{"compound": "Tl2CoMnO6", "space_group": "P21/c", "system": "start: HSE06", "method": "DFT (HSE06)", "bandgap of the HSE06 calculation used as input to G0W0 [eV]": 1.16}